When PtSnS (space group Pca21) is calculated with GW (G0W0@r2SCAN), the QP weight at the VBM is 0.78 and the QP weight at the CBM is 0.78.